Sc5SbTe5 in C2/m by r2SCAN+rVV10 -> cell volume per atom 27 Å3/atom
Ba4SrZn in P4/mmm by DFT (r2SCAN) -> ρ × λ (worst axis) 494 ×10⁻¹⁶ Ω m²
Sr10Ni5O19 in C2/m by DFT (r2SCAN) -> shear elastic modulus 67 GPa, elastic modulus 171 GPa
GdCuSi in P63/mmc by DFT (r2SCAN) -> electronic density of states at the Fermi level N(EF) 0.46 per eV per atom